First-principles data

When zinc-blende BP [F-43m] (+2.4% uniaxial strain along [111], other dimensions held) is calculated with PET-OMat-S (machine-learned potential), the energy relative to the unstrained cell is 7.411 meV/atom and the uniaxial stress, positive in tension is 8.382 GPa.
We ran GFN1-xTB (tight binding) on gallium arsenide (-1% uniaxial strain along [110]) and found that its energy relative to the unstrained cell is 0.610 meV/atom and its uniaxial stress, positive in tension is -0.811 GPa.
We ran DFT (LDA) on trigonal GeSSe [P3m1] (-1.5% uniaxial strain along [0001], other dimensions held) and found that its energy relative to the unstrained cell is 0.551 meV/atom and its uniaxial stress, positive in tension is -0.605 GPa.
We ran GFN1-xTB (tight binding) on rhombohedral ordered AlP₀.₅As₀.₅ [R3m] (+1% uniaxial strain along [0001], other dimensions held) and found that its energy relative to the unstrained cell is 0.845 meV/atom and its uniaxial stress, positive in tension is 1.246 GPa.
When rutile magnesium fluoride [P4₂/mnm] (+2% uniaxial strain along [001], other dimensions held) is calculated with PET-MAD-S 1.6 (machine-learned potential), the energy relative to the unstrained cell is 2.630 meV/atom and the uniaxial stress, positive in tension is 3.857 GPa.
We ran DFT-r2SCAN on cubic Nb₃Sb [Pm3̄n] (-3.6% uniaxial strain along [001], other dimensions held) and found that its energy relative to the unstrained cell is 26.66 meV/atom and its uniaxial stress, positive in tension is -13.50 GPa.
When rock-salt BaS [Fm-3m] (+0.75% biaxial strain in the (111) plane) is calculated with DFT-PBEsol, the energy relative to the unstrained cell is 0.635 meV/atom and the mean in-plane stress, positive in tension is 0.534 GPa.
When wurtzite silicon carbide (-1.5% biaxial strain in the (10-10) plane) is calculated with EDIP (force field), the energy relative to the unstrained cell is 7.253 meV/atom and the mean in-plane stress, positive in tension is -7.615 GPa.
We ran rigid-ion Morse (force field) on rutile germanium dioxide [P4₂/mnm] (-1.5% biaxial strain in the (001) plane) and found that its energy relative to the unstrained cell is 6.981 meV/atom and its mean in-plane stress, positive in tension is -8.172 GPa.
We ran PET-OMat-S (machine-learned potential) on aluminum antimonide (+2.25% uniaxial strain along [111]) and found that its energy relative to the unstrained cell is 4.082 meV/atom and its uniaxial stress, positive in tension is 1.918 GPa.
We ran DFT-PBEsol on K4HgCS [R3m] (+2% biaxial strain in the (0001) plane, other dimensions held) and found that its energy relative to the unstrained cell is 1.806 meV/atom and its mean in-plane stress, positive in tension is 0.846 GPa.
When rhombohedral ordered Sc₀.₅In₀.₅N [R3m] (-0.8% biaxial strain in the (0001) plane) is calculated with DFT (LDA), the energy relative to the unstrained cell is 1.674 meV/atom and the mean in-plane stress, positive in tension is -2.332 GPa.